Calculations on Zr2MnFe3 in R-3m with DFT (r2SCAN) yield a closest Fe–Fe contact distance of 2.50 Å, a closest Mn–Fe contact distance of 2.54 Å and a closest Zr–Mn contact distance of 2.94 Å.
With DFT (r2SCAN), we obtain for MgCrVS4 in Imma a closest Mg–S contact distance of 2.42 Å, a closest Cr–S contact distance of 2.43 Å and a closest V–S contact distance of 2.44 Å.
With DFT (r2SCAN), we obtain for VPd12 in Im-3 a closest V–Pd contact distance of 2.62 Å.
With DFT (r2SCAN), we obtain for CuIr2Te4 in Fd-3m a closest Cu–Te contact distance of 2.59 Å and a closest Ir–Te contact distance of 2.66 Å.
With r2SCAN+U, we obtain for Na2CoGeO4 in Pc a closest Ge–O contact distance of 1.76 Å, a closest Co–O contact distance of 1.96 Å and a closest Na–O contact distance of 2.25 Å.
Calculations on Ba5In2Bi in I4/mcm with DFT (r2SCAN) yield a closest In–In contact distance of 2.92 Å, a closest Ba–In contact distance of 3.64 Å and a closest Ba–Bi contact distance of 3.84 Å.
With DFT (r2SCAN), we obtain for Mo2Fe3Si in P6_3/mmc a closest Fe–Fe contact distance of 2.32 Å, a closest Fe–Si contact distance of 2.41 Å and a closest Mo–Si contact distance of 2.78 Å.
Calculations on YMnC2 in Cmcm with DFT (r2SCAN) yield a closest C–C contact distance of 1.41 Å, a closest Mn–C contact distance of 2.03 Å and a closest Y–C contact distance of 2.59 Å.
With DFT (r2SCAN), we obtain for SrPd6As2 in P4/mmm a closest Pd–As contact distance of 2.45 Å, a closest Pd–Pd contact distance of 2.77 Å and a closest Sr–Pd contact distance of 3.34 Å.
With DFT (r2SCAN), we obtain for Cu5Au5Al2 in C2/m a closest Au–Al contact distance of 2.60 Å, a closest Cu–Au contact distance of 2.62 Å and a closest Cu–Al contact distance of 2.67 Å.
Calculations on Cs2PbSn2S4 in C2/m with r2SCAN+rVV10 yield a closest Sn–S contact distance of 2.50 Å, a closest Pb–S contact distance of 2.95 Å and a closest Cs–S contact distance of 3.38 Å.
Calculations on Ba8P5Se in I-4 with r2SCAN+rVV10 yield a closest Ba–P contact distance of 3.21 Å and a closest Ba–Se contact distance of 3.28 Å.
With DFT (r2SCAN), we obtain for YAgOS in R-3m a closest Y–O contact distance of 2.23 Å and a closest Ag–S contact distance of 2.57 Å.
Calculations on EuMn2O3 in P-3m1 with r2SCAN+U yield a closest Mn–O contact distance of 2.26 Å and a closest Eu–O contact distance of 2.45 Å.
Calculations on Rb3Pr2TbS6 in C2/m with r2SCAN+rVV10 yield a closest Tb–S contact distance of 2.79 Å, a closest Pr–S contact distance of 2.88 Å and a closest Rb–S contact distance of 3.30 Å.
With DFT (r2SCAN), we obtain for Rb2Na3IO6 in C2/m a closest I–O contact distance of 1.88 Å, a closest Na–O contact distance of 2.36 Å and a closest Rb–O contact distance of 2.71 Å.
With r2SCAN+rVV10, we obtain for Ba6S5I in C2/m a closest Ba–S contact distance of 3.04 Å and a closest Ba–I contact distance of 3.43 Å.
With DFT (r2SCAN), we obtain for AgGaP2O7 in P2_1/c a closest P–O contact distance of 1.49 Å, a closest Ga–O contact distance of 1.90 Å and a closest Ag–O contact distance of 2.40 Å.
Calculations on K3CdNp2O9 in P3m1 with r2SCAN+U yield a closest Np–O contact distance of 1.96 Å, a closest Cd–O contact distance of 2.26 Å and a closest K–O contact distance of 2.94 Å.
With DFT (r2SCAN), we obtain for CePd2Sn3 in Pbcm a closest Pd–Sn contact distance of 2.63 Å and a closest Ce–Pd contact distance of 3.33 Å.
Calculations on LaPd3Sn2 in C2/m with DFT (r2SCAN) yield a closest Pd–Sn contact distance of 2.60 Å, a closest La–Pd contact distance of 3.24 Å and a closest La–Sn contact distance of 3.33 Å.
With r2SCAN+rVV10, we obtain for C9H9N3O6RbS2V in P-1 a closest V–O contact distance of 1.62 Å, a closest C–S contact distance of 1.73 Å and a closest Rb–O contact distance of 2.92 Å.
With DFT (r2SCAN), we obtain for BaRh2InGa in P4/nmm a closest Rh–Ga contact distance of 2.52 Å, a closest Rh–In contact distance of 2.73 Å and a closest Ba–Rh contact distance of 3.35 Å.
Calculations on NaCu4F8 in C2/m with DFT (r2SCAN) yield a closest Cu–F contact distance of 1.95 Å and a closest Na–F contact distance of 2.34 Å.